Q: What does DFT (r2SCAN) give for Ti6CoGe2 (space group P-62m)?
A: The bulk resistivity times mean free path along the axis where the product is largest is 34.7 ×10⁻¹⁶ Ω m².

Task: estimate the DFT (r2SCAN) result for Zr2Co3Ru (space group P63/mmc).
Answer: bulk resistivity times mean free path along the axis where the product is largest 21.1 ×10⁻¹⁶ Ω m²

Q: What does DFT (r2SCAN) give for SrY3 (space group P-6m2)?
A: The bulk resistivity times mean free path along the axis where the product is largest is 69.5 ×10⁻¹⁶ Ω m² and the transport spin polarisation is 21 %.

Task: estimate the DFT (r2SCAN) result for Ba2NiP3 (space group P21/c).
Answer: bulk resistivity times mean free path along the axis where the product is largest 73.5 ×10⁻¹⁶ Ω m²

Q: What does DFT (r2SCAN) give for ScFe4B4 (space group P21/m)?
A: The bulk resistivity times mean free path along the axis where the product is largest is 28.8 ×10⁻¹⁶ Ω m² and the transport spin polarisation is 2 %.

Q: What does DFT (r2SCAN) give for Ti2In2C (space group R-3m)?
A: The bulk resistivity times mean free path along the axis where the product is largest is 64.2 ×10⁻¹⁶ Ω m².

Task: estimate the DFT (r2SCAN) result for TiNbPd (space group P4/nmm).
Answer: bulk resistivity times mean free path along the axis where the product is largest 15.9 ×10⁻¹⁶ Ω m²

Q: What does r2SCAN+rVV10 give for Cu3InTe4 (space group P-4m2)?
A: The bulk resistivity times mean free path along the axis where the product is largest is 60.9 ×10⁻¹⁶ Ω m².

Task: estimate the DFT (r2SCAN) result for Sr4Pt3Ga (space group Pmm2).
Answer: bulk resistivity times mean free path along the axis where the product is largest 71.3 ×10⁻¹⁶ Ω m²

Task: estimate the r2SCAN+rVV10 result for 1T-VSe2 (space group P-3m1).
Answer: bulk resistivity times mean free path along the axis where the product is largest 282 ×10⁻¹⁶ Ω m² and transport spin polarisation -57 %

Task: estimate the DFT (r2SCAN) result for Ti5Fe4Co (space group P4/mmm).
Answer: bulk resistivity times mean free path along the axis where the product is largest 16.3 ×10⁻¹⁶ Ω m² and transport spin polarisation 23 %

Task: estimate the r2SCAN+rVV10 result for La2SbO (space group P4/nmm).
Answer: bulk resistivity times mean free path along the axis where the product is largest 105 ×10⁻¹⁶ Ω m²

Q: What does DFT (r2SCAN) give for AgGa5 (space group P4/mmm)?
A: The bulk resistivity times mean free path along the axis where the product is largest is 10.1 ×10⁻¹⁶ Ω m².

Q: What does DFT (r2SCAN) give for Nb6Mo3Rh (space group P21/m)?
A: The bulk resistivity times mean free path along the axis where the product is largest is 13.8 ×10⁻¹⁶ Ω m².

Q: What does DFT (r2SCAN) give for Ca2Au3InGe4 (space group P-4m2)?
A: The bulk resistivity times mean free path along the axis where the product is largest is 39.7 ×10⁻¹⁶ Ω m².

Q: What does DFT (r2SCAN) give for CeMgGa (space group P-62m)?
A: The bulk resistivity times mean free path along the axis where the product is largest is 231 ×10⁻¹⁶ Ω m².